Calculated properties

r2SCAN+SOC run on As2O8ScY (I-4m2), n-type conduction finished: Seebeck coefficient α for a doping density of 1e+18/cm³ at 600 K = -570 μV K⁻¹, Seebeck coefficient α for a doping density of 1e+19/cm³ at 600 K = -376 μV K⁻¹, Seebeck coefficient α for a doping density of 1e+20/cm³ at 600 K = -207 μV K⁻¹, Seebeck coefficient α for a doping density of 1e+21/cm³ at 600 K = -87 μV K⁻¹
r2SCAN+rVV10 run on I3Tl (Pnma) finished: average Bader volume of Tl = 32.4 Å³, average Bader volume of I = 41.7 Å³